Simulation summary

With DFT (r2SCAN), we obtain for Ta<sub>2</sub>CoRhSn<sub>2</sub> (space group Pm) a b-axis hole effective mass of 0.93 mₑ, a m<sub>h</sub>* (2° from a) of 1.3 mₑ and an effective hole mass along a direction tilted 2° from the normal to the a–b plane of 5.3 mₑ.
Calculations on CsNpBS<sub>4</sub> (space group P2<sub>1</sub>/m) with DFT (r2SCAN) yield a b-axis hole effective mass of 1.2 mₑ and a hole effective mass along the a axis of 2.1 mₑ.
With DFT (r2SCAN), we obtain for Li5ReO6 (space group C2/m) a b-axis hole effective mass of 2.4 mₑ, an effective mass of holes along c* of 2.5 mₑ and a hole effective mass along the a axis of 4.0 mₑ.
With r²SCAN+rVV10, we obtain for RuH2Cl6 (space group C2/c) an effective hole mass along a direction tilted 5° from the normal to the a–b plane of 2.1 mₑ, a b-axis hole effective mass of 13 mₑ and a m<sub>h</sub>* (5° from a) of 14 mₑ.